{"compound": "Ag3BrI2", "space_group": "Imm2", "method": "r²SCAN", "lowest optical phonon at the zone centre (negative if imaginary) [cm⁻¹]": 19.40}
{"compound": "Ba3CaAu", "space_group": "#221", "method": "GGA-PBEsol", "lowest optical phonon at the zone centre (negative if imaginary) [cm⁻¹]": 44.07, "electron-phonon coupling constant λ": 0.210, "electrons' mean free path at 300 K [nm]": 8.695}
{"compound": "CuTiGe", "space_group": "#139", "method": "GGA-PBEsol", "lowest optical phonon at the zone centre (negative if imaginary) [cm⁻¹]": 122.6, "resistivity from phonons at 300 K (in the basal plane) [μΩ cm]": 11.92, "resistivity from phonons at 300 K (along c) [μΩ cm]": 16.09, "electron-phonon coupling constant λ": 0.152, "electrons' mean free path at 300 K [nm]": 13.63}
{"compound": "InGaAl4As6", "space_group": "P3m1", "method": "r²SCAN", "lowest optical phonon at the zone centre (negative if imaginary) [cm⁻¹]": 37.00, "mean lattice thermal conductivity at 300 K [W/(m K)]": 26.93, "lattice thermal conductivity across the c axis at 300 K [W/(m K)]": 33.86, "mean lattice thermal conductivity at 300 K with a single isotope of each element [W/(m K)]": 27.14}
{"compound": "B19 TiPd", "space_group": "#51", "method": "HSE06", "lowest optical phonon at the zone centre (negative if imaginary) [cm⁻¹]": 81.84}
{"compound": "Na2SnTeO6", "space_group": "#146", "system": "uniaxial strain ∥ [0001]: +1%", "method": "r²SCAN", "lowest optical phonon at the zone centre (negative if imaginary) [cm⁻¹]": 144.3, "mean electronic relative permittivity": 3.078, "long-wavelength refractive index (mean over directions)": 1.754, "birefringence (extraordinary less ordinary index)": -0.197}
{"compound": "CaAu2Sn2", "space_group": "#11", "method": "GGA-PBEsol", "lowest optical phonon at the zone centre (negative if imaginary) [cm⁻¹]": 21.19}
{"compound": "AlGa2SbO7", "space_group": "#8", "method": "SevenNet-0 (machine-learned potential)", "lowest optical phonon at the zone centre (negative if imaginary) [cm⁻¹]": 14.09}